DFT results

| formula | space group | case | theory | result |
|---|---|---|---|---|
| TiPt7 | #187 | - | r2SCAN | density of states within about 0.2 eV of the Fermi level 1.122 states/eV per atom; shear modulus (Hill average) 65.76 GPa; Young's modulus (Hill average) 182.0 GPa; elastic constant C11 388.6 GPa; elastic constant C12 212.7 GPa; elastic constant C13 193.0 GPa |
| Ca2CuAgMnO2S2 | #119 | - | OFR2 | density of states within about 0.2 eV of the Fermi level 0.262 states/eV per atom; spin polarisation near the Fermi level -53.10 %; largest spin moment on one atom 3.744 μB |
| Ni3Au | P63/mmc | - | HSE06 | density of states within about 0.2 eV of the Fermi level 0.225 states/eV per atom; spin polarisation near the Fermi level 7.00 %; largest spin moment on one atom 1.001 μB |
| WNi3Zn2(101) | #123 | 10.3 Å film | r2SCAN | density of states within about 0.2 eV of the Fermi level 0.624 states/eV per atom |
| zirconium nitride (ZrN) | #194 | - | r2SCAN | density of states within about 0.2 eV of the Fermi level 0.212 states/eV per atom |
| Sr2Cd2SiGe | #99 | on the lattice of Sr2Mg2SiGe | LDA | density of states within about 0.2 eV of the Fermi level 0.207 states/eV per atom |
| PtPdSi2 | #26 | - | PBEsol | density of states within about 0.2 eV of the Fermi level 0.241 states/eV per atom |
| ZrPd2Sn | Fm-3m | - | PBEsol | density of states within about 0.2 eV of the Fermi level 0.438 states/eV per atom; mean Fermi velocity 4.872 10⁵ m/s |
| TiNi2P2 | #139 | - | LDA | density of states within about 0.2 eV of the Fermi level 0.401 states/eV per atom |
| CaCrMnP2 | #119 | +1.5% biaxial strain in the (100) plane | BLYP | density of states within about 0.2 eV of the Fermi level 0.585 states/eV per atom; spin polarisation near the Fermi level -6.90 %; largest spin moment on one atom 1.663 μB |
| Sc3Co2Al4 | #174 | spins alternating (0001) planes | optB86b-vdW | density of states within about 0.2 eV of the Fermi level 0.672 states/eV per atom; spin polarisation near the Fermi level -7.02 %; largest spin moment on one atom 0.498 μB |
| Sn2Si2Ge | R3m | -2.4% uniaxial strain along [0001], other dimensions held | OFR2 | density of states within about 0.2 eV of the Fermi level 0.034 states/eV per atom |
| Pt5Au | P4/mmm | - | r2SCAN+SOC | density of states within about 0.2 eV of the Fermi level 1.234 states/eV per atom |
| Au4InSb3 | #65 | -0.75% biaxial strain in the (010) plane | PBEsol | density of states within about 0.2 eV of the Fermi level 0.455 states/eV per atom; energy relative to the unstrained cell 1.598 meV/atom; mean in-plane stress, positive in tension -1.462 GPa |
| TiSi3VC5 | P3m1 | - | LDA | density of states within about 0.2 eV of the Fermi level 0.354 states/eV per atom |
| Mo4C3 | #166 | - | r2SCAN+SOC | density of states within about 0.2 eV of the Fermi level 0.473 states/eV per atom |
| LaZr2Ir2 | #139 | - | TM | density of states within about 0.2 eV of the Fermi level 0.766 states/eV per atom |
| Pt2CuIn | Pmmm | - | LAK | density of states within about 0.2 eV of the Fermi level 0.250 states/eV per atom; mean Fermi velocity 9.421 10⁵ m/s; energy relative to the I4/mmm structure 44.11 meV/atom |
| VPd7 | I4/mmm | +1% uniaxial strain along [110] | r2SCAN | density of states within about 0.2 eV of the Fermi level 0.867 states/eV per atom; energy relative to the unstrained cell 0.855 meV/atom; uniaxial stress, positive in tension 1.949 GPa |
| FeIr4 | #166 | - | r2SCAN+rVV10 | density of states within about 0.2 eV of the Fermi level 0.887 states/eV per atom; spin polarisation near the Fermi level -12.60 %; largest spin moment on one atom 3.043 μB |
| HfRhAs | - | (10-10) film, about 11 Å thick (on the ordered crystal's own axes), with Ti for the outermost Hf | PBEsol | density of states within about 0.2 eV of the Fermi level 0.698 states/eV per atom |
| Sc3AgGa2 | P4/mmm | - | rVV10 | density of states within about 0.2 eV of the Fermi level 0.816 states/eV per atom |
| Al2ScSn | #123 | - | LDA | density of states within about 0.2 eV of the Fermi level 0.500 states/eV per atom |
| Mn2RuInN | #123 | - | LDA | density of states within about 0.2 eV of the Fermi level 0.763 states/eV per atom; spin polarisation near the Fermi level -25.67 %; largest spin moment on one atom 1.267 μB; magnetocrystalline anisotropy (positive for an easy axis) 0.070 meV/atom; magnetocrystalline anisotropy per volume (positive for an easy axis) 0.961 MJ/m³; orbital moment of the most magnetic element 0.025 μB |
| BaRhGa3 | #107 | - | LAK | density of states within about 0.2 eV of the Fermi level 0.558 states/eV per atom |
| Pt7Ni2 | #162 | at 5 GPa | r2SCAN+rVV10 | density of states within about 0.2 eV of the Fermi level 0.876 states/eV per atom; largest spin moment on one atom 1.196 μB |
| Ti4CN3 | #139 | - | r2SCAN | density of states within about 0.2 eV of the Fermi level 0.322 states/eV per atom |
| Ca4Se3 | R-3m | +1.5% biaxial strain in the (11-20) plane | rMS-RPBEl | density of states within about 0.2 eV of the Fermi level 0.109 states/eV per atom |
| SnSi2 | Imma | - | LDA | density of states within about 0.2 eV of the Fermi level 0.120 states/eV per atom |
| Ti2NbSi3 | #187 | - | r2SCAN | density of states within about 0.2 eV of the Fermi level 0.476 states/eV per atom; Drude plasma energy (mean over directions) 5.564 eV; Drude plasma energy (in the basal plane) 6.511 eV; Drude plasma energy (along c) 2.843 eV; resistivity times mean free path, ρλ (mean over directions) 10.75 10⁻¹⁶ Ω m²; resistivity times mean free path, ρλ (in the basal plane) 7.958 10⁻¹⁶ Ω m² |
| BaGa2Ge2(100) | #139 | 8.9 Å film | r2SCAN | density of states within about 0.2 eV of the Fermi level 0.366 states/eV per atom |
| NiAgCu2In2 | P3m1 | - | PBEsol | density of states within about 0.2 eV of the Fermi level 0.301 states/eV per atom; shear modulus (Hill average) 39.48 GPa; Young's modulus (Hill average) 107.0 GPa; elastic constant C11 201.8 GPa; elastic constant C12 109.2 GPa; elastic constant C13 66.32 GPa |